DFT results

Compound & Symmetry & Case & Method & Surface ionization energy [eV] \\
\hline
HgCdTe$_{2}$ & Pbam & (100) face & DFT (r2SCAN) & 5.34 \\
Cr$_{2}$(CN$_{2}$)$_{3}$ & R$\bar{3}$c & (01$\bar{1}$2) face, N-terminated, with C beneath, from the bulk band edges & hybrid DFT (HSE06) & 7.01 \\
PbO$_{2}$ & I4/m & (110) face & DFT (r2SCAN) & 7.94 \\
Zn$_{2}$AlO$_{2}$N & Cmc2$_{1}$ & (010) face, AlN-terminated, with Zn$_{2}$O$_{2}$ beneath, from the bulk band edges & hybrid DFT (HSE06) & 6.88 \\
Ag(NH$_{3}$)Br & P2$_{1}$/m & (001) face, H-terminated, with 2 H beneath, from the bulk band edges & hybrid DFT (HSE06) & 5.64 \\
CrMoO$_{4}$F & P4/nmm & (101) face, terminated by half a layer of O, with half a layer of F, half a layer of O and Mo beneath, from the bulk band edges & r2SCAN+U & 8.42 \\
Li$_{2}$Cu$_{2}$TiS$_{4}$ & I$\bar{4}$2m & (001) face, thickness t = 16.8 Å & r2SCAN+rVV10 & 3.86 \\
Cu(SCN)$_{2}$ & P$\bar{1}$ & (001) face, S-terminated, with C beneath, from the bulk band edges & r2SCAN+rVV10 & 6.29 \\